- GaTeS3 (space group P21/c, No. 14): r2SCAN+rVV10 formation energy -0.35 eV per atom
- LiCrSe2 (space group P-3m1, No. 164): DFT-LDA (remark: doubtful: it includes the strain energy of another functional's geometry) formation energy -0.82 eV per atom
- CoRu5Sn6 (space group C2/m): SevenNet-l3i5 (machine-learned potential) formation energy -0.11 eV per atom
- HfMnCo2 (space group Fm-3m, No. 225): r2SCAN meta-GGA formation energy -0.34 eV per atom